DFT results

Q: What does DFT (LDA) give for RhIrNi2Al4 (space group Pmm2)?
A: The DOS within ~0.2 eV of E$_{F}$ is 0.399 states/eV per atom.

Task: estimate the DFT-HSE06 result for Nb$_{2}$GaC MAX phase (+2.4% biaxial strain in the (11-20) plane).
Answer: DOS within ~0.2 eV of E$_{F}$ 0.350 states/eV per atom, energy relative to the unstrained structure 20.23 meV per atom and mean in-plane stress (negative in compression) 8.840 GPa

Task: estimate the DFT-PBEsol result for Rb3AuO (space group Pm-3m) (on the lattice of K3AuO).
Answer: DOS within ~0.2 eV of E$_{F}$ 0.442 states/eV per atom

Q: What does DFT-HSE06 give for a (100)-cut slab of Fe$_{3}$Ir$_{8}$ (about 8 Å thick ({510} on the underlying cubic axes), with Pt for the outermost Ir)?
A: The DOS within ~0.2 eV of E$_{F}$ is 0.545 states/eV per atom, the degree of spin polarisation around E$_{F}$ is -4.58 % and the largest local spin magnetic moment μ$_{spin}$ is 3.648 μ_B.

Task: estimate the HISS result for Si3C (space group P3m1).
Answer: DOS within ~0.2 eV of E$_{F}$ 0.092 states/eV per atom

Task: estimate the SCAN+rVV10 result for cubic Zr$_{3}$SnO (space group No. 221).
Answer: DOS within ~0.2 eV of E$_{F}$ 1.332 states/eV per atom

Q: What does DFT-PBEsol give for Er2BiTe (space group R-3m) (at 1.5 GPa) (remark: doubtful)?
A: The DOS within ~0.2 eV of E$_{F}$ is 3.765 states/eV per atom.

Task: estimate the DFT-PBEsol result for orthorhombic Fe$_{4}$Ni$_{5}$Pt (space group No. 38).
Answer: DOS within ~0.2 eV of E$_{F}$ 0.733 states/eV per atom, degree of spin polarisation around E$_{F}$ -38.81 % and largest local spin magnetic moment μ$_{spin}$ 2.670 μ_B